With vdW-DF-cx, we obtain for manganese disulfide (MnS<sub>2</sub>) (P-3m1) (remark: other calculations of this phase find no net moment) a magnetic moment of 2.78 μB/formula unit.
Calculations on BaNiAlSi<sub>2</sub> (Pnma) with r2SCAN yield a magnetic moment of 0.00 μB/formula unit.
With r2SCAN, we obtain for Ag<sub>2</sub>Fe<sub>2</sub>B<sub>2</sub>O<sub>7</sub> (Cc) a magnetic moment of 0.01 μB/formula unit.
With PBE+U, we obtain for K<sub>2</sub>Fe<sub>6</sub>O<sub>7</sub> (Pnnm) a magnetic moment of 0.00 μB/formula unit.
Calculations on CrRu4Ga2Al (I4/mmm) with r2SCAN yield a magnetic moment of 1.17 μB/formula unit.
Calculations on double perovskite LiLa<sub>2</sub>NbO<sub>6</sub> with HSEsol yield a magnetic moment of 0.00 μB/formula unit.
Calculations on Zr<sub>3</sub>NbS<sub>8</sub> (R-3m) with r2SCAN+rVV10 yield a magnetic moment of 0.00 μB/formula unit.
Calculations on Ba<sub>3</sub>Ag<sub>3</sub>Au<sub>2</sub> (P-62m) with r2SCAN yield a magnetic moment of 0.00 μB/formula unit.
With r2SCAN+rVV10, we obtain for Ta25CsTe6Se4 (P-4, #81) a magnetic moment of 0.00 μB/formula unit.
Calculations on Pt<sub>2</sub>Co<sub>3</sub> (P-3m1) with PBEsol+SOC (remark: another spin order may be lower) yield a magnetic moment of 6.35 μB/formula unit.
Calculations on BaMgH3Cl (Pnma) with r2SCAN0 yield a magnetic moment of 0.00 μB/formula unit.
Calculations on C<sub>10</sub>H<sub>22</sub>MnN<sub>4</sub>O<sub>16</sub>P<sub>4</sub> (P-1) with r2SCAN+U+rVV10 yield a magnetic moment of 5.00 μB/formula unit.
Calculations on RhAu<sub>4</sub> (I4/m) with r2SCAN+rVV10 yield a magnetic moment of 0.00 μB/formula unit.
Calculations on Cu<sub>2</sub>SiTe<sub>3</sub> (Cc) with PBE yield a magnetic moment of 0.00 μB/formula unit.
With SOGGA11, we obtain for RhMnNi2Se8 (C2/m) (remark: not the ground state) a magnetic moment of 2.63 μB/formula unit.
With HSE06+D3, we obtain for arsenic(III) sulfide (As<sub>2</sub>S<sub>3</sub>) (P2<sub>1</sub>/c) a magnetic moment of 0.00 μB/formula unit.
With PBEsol, we obtain for Pt<sub>3</sub>Si<sub>2</sub> (Cmcm) a magnetic moment of 0.00 μB/formula unit.
With HSE06, we obtain for In2Ga2TiN5 (R3m) (remark: another spin order may be lower) a magnetic moment of 0.86 μB/formula unit.
Calculations on Al<sub>6</sub>ON<sub>3</sub> (P1) with r2SCAN (remark: the magnetic order is undecided) yield a magnetic moment of 0.96 μB/formula unit.
Calculations on AgRu<sub>3</sub>Si<sub>2</sub> (P6/mmm) with vdW-DF-cx (remark: another spin order may be lower) yield a magnetic moment of 1.44 μB/formula unit.
Calculations on ScTiAg<sub>4</sub> (P4/mmm) with PBEsol (remark: other calculations of this phase find no net moment) yield a magnetic moment of 0.53 μB/formula unit.
Calculations on CsTiOF<sub>3</sub> (Pmmm) with r2SCAN+rVV10 yield a magnetic moment of 0.00 μB/formula unit.
With r2SCAN+rVV10, we obtain for BaZnP<sub>2</sub> (P2<sub>1</sub>/m) a magnetic moment of 0.00 μB/formula unit.
Calculations on LiCrGe<sub>2</sub>O<sub>6</sub> (C2/c) with r2SCAN (remark: the magnetic order is undecided) yield a magnetic moment of 3.0 μB/formula unit.
With r2SCAN+rVV10, we obtain for Ti<sub>2</sub>BN (Cmcm) a magnetic moment of 0.00 μB/formula unit.
Calculations on Cd<sub>3</sub>O<sub>2</sub>S (Cmcm) with HSE06 yield a magnetic moment of 0.00 μB/formula unit.
Calculations on TaNCl<sub>2</sub> (Imm2) with r2SCAN+rVV10 yield a magnetic moment of 0.00 μB/formula unit.
Calculations on SrCaCd (P4/nmm) with r2SCAN+rVV10 yield a magnetic moment of 0.00 μB/formula unit.
Calculations on MnMo<sub>2</sub>O<sub>7</sub> (R-3) with r2SCAN+U yield a magnetic moment of 0.00 μB/formula unit.
Calculations on KSmO<sub>2</sub> (R-3m) with PBEsol (remark: other calculations of this phase find no net moment) yield a magnetic moment of 5.0 μB/formula unit.
With r2SCAN+rVV10, we obtain for La<sub>8</sub>Sn<sub>3</sub>Sb<sub>3</sub> (C2) a magnetic moment of 1.86 μB/formula unit.
With r2SCAN, we obtain for Hf<sub>2</sub>Co<sub>12</sub>Si<sub>7</sub> (P-6) a magnetic moment of 5.33 μB/formula unit.